DFT-PBEsol run on Co4PtPd2Ni3 (space group P4mm, No. 99), at 5 GPa finished: volume = 11.6 Å³ per atom
r2SCAN with HSE06 band edges run on Cu2CdSiTeSe3 (space group Cm, No. 8), N dopant on a Se site (N_Se), site 2a at 0.89 0 0.74, in the growth that favours it most finished: formation energy with Fermi level at valence band top (charge 0) = 3.33 eV, formation energy with Fermi level at valence band top (charge -1) = 3.47 eV
DFT-r2SCAN run on MgHg2Se3 (space group Imm2, No. 44) finished: shear modulus = 15 GPa, Young's modulus = 40 GPa
DFT-r2SCAN run on Sr2Ir3 (space group Cmce, No. 64) finished: absorption of a small sphere in water (400 to 700 nm) = 12 μm²/μm³, absorption of a small sphere in water (700 to 1350 nm) = 4.3 μm²/μm³
DFT-PBEsol run on NiGeP3 (space group Cc, No. 9), (010) slab, 5.3 Å film finished: work function = 4.61 eV
DFT-r2SCAN run on MoMnRh6 (space group P4/mmm, No. 123) finished: net moment = 0.00 μB per atom
DFT-r2SCAN run on TiPd3Zn (space group C2/c, No. 15) finished: quadrupole coupling size (Zn) = 6.85 MHz, highest NQR line (Zn) = 1.93 MHz
r2SCAN + SOC run on VSbO2F6 (space group P-1, No. 2), conduction electrons (remark: The electrons are so heavy that they may hop rather than move in bands, which the calculation assumes) finished: Seebeck coefficient at 600 K (doping 1e+18 per cm³) = -782 μV/K, Seebeck coefficient at 600 K (doping 1e+19 per cm³) = -584 μV/K, Seebeck coefficient at 600 K (doping 1e+20 per cm³) = -385 μV/K, Seebeck coefficient at 600 K (doping 1e+21 per cm³) = -179 μV/K
DFT-r2SCAN run on TaMnGe (space group Pnma, No. 62) finished: field gradient Vzz (Ta) = -7.02 ×10²¹ V/m², field gradient's asymmetry (Ta) = 0.36, quadrupole coupling size (Ta) = 538 MHz, highest NQR line (Ta) = 114 MHz, field gradient Vzz (Mn) = 1.88 ×10²¹ V/m², field gradient's asymmetry (Mn) = 0.77
DFT-r2SCAN run on RbCu2H3 (space group Cmcm, No. 63) finished: hole mass (along c) = 0.57 m_e, hole mass (along a) = 7.2 m_e, hole mass (along b) = 15 m_e
r2SCAN + SOC run on Ga4Sb3As (space group I-42m) finished: valence split off energy = 0.61 eV, valence spin splitting = 0.00 meV, conduction spin splitting = 0.00 meV
DFT-r2SCAN run on LuY3O6 (space group C2, No. 5), at 600 K finished: frequency below which heat is carried in 100 nm grains (50%) = 63 cm-1, frequency below which heat is carried in 100 nm grains (90%) = 131 cm-1
DFT-r2SCAN run on Lu3AlO6 (space group Cmc2_1, No. 36) finished: rms displacement at 298 K (Lu, a) = 0.061 Å, rms displacement at 298 K (Lu, b) = 0.064 Å, rms displacement at 298 K (Lu, c) = 0.061 Å, rms displacement at 298 K (Al, a) = 0.068 Å, rms displacement at 298 K (Al, b) = 0.062 Å, rms displacement at 298 K (Al, c) = 0.056 Å
r2SCAN+rVV10 run on Rb2CdNp2Se6 (space group C2/m, No. 12) finished: field gradient Vzz (Rb) = -4.86 ×10²¹ V/m², field gradient's asymmetry (Rb) = 0.25, quadrupole coupling size (Rb) = 15.7 MHz, highest NQR line (Rb) = 7.92 MHz, field gradient Vzz (Cd) = -3.06 ×10²¹ V/m², field gradient's asymmetry (Cd) = 0.45
r2SCAN+rVV10 run on Fr2LiGaAs2 (space group Ibam, No. 72) finished: nearest neighbours (Ga–As) = 2.54 Å, nearest neighbours (Li–As) = 2.76 Å, nearest neighbours (Fr–As) = 3.58 Å
PET-MAD-S 1.6 (machine-learned potential) run on Ta3Mo3Al2C4 (space group P3m1, No. 156) finished: elastic constant C44 = 135.6 GPa, Poisson's ratio (Hill average) = 0.273, longitudinal speed of sound in a polycrystal = 5.553 km/s, transverse speed of sound in a polycrystal = 3.105 km/s, elastic Debye temperature = 439.1 K
DFT-r2SCAN run on BeAl2SiN4 (space group I-42m, No. 121) finished: energy of formation = -1.47 eV per atom
DFT-r2SCAN run on ScIr3Si7 (space group R-3c, No. 167), (10-11) slab, terminated by half a layer of IrSi over Si, Si, IrSi and Sc finished: work function = 4.62 eV
DFT-r2SCAN run on Hf2NbMn (space group P4/mmm, No. 123) finished: absorption of a small sphere in water (400 to 700 nm) = 19 μm²/μm³, absorption of a small sphere in water (700 to 1350 nm) = 4.5 μm²/μm³
r2SCAN+rVV10 run on Ca2(O2)Br3 (space group C2/m, No. 12) finished: energy of formation = -1.92 eV per atom
DFT-r2SCAN run on CaReO4 (space group Pbcn, No. 60) finished: energy above hull = 0.0 meV/atom, cohesive energy = 5.85 eV/atom, density = 5.93 g/cm³, formation energy with spin-orbit coupling = -2.347 eV/atom
SOGGA run on Pb2Ge3SeTe4 (space group Imm2, No. 44) (remark: doubtful: it relaxed to a cell whose proportions differ from the given one's by over 8%) finished: computed band gap = 0.16 eV
DFT-r2SCAN run on Ti4InGeC2 (space group P-6m2, No. 187) finished: energy of formation = -0.84 eV per atom
DFT-r2SCAN run on Sb on amorphous Al2O3 (remark: a learned potential made the glass; this method failed a lab check: effective work function on HfO₂) finished: effective work function = 4.40 eV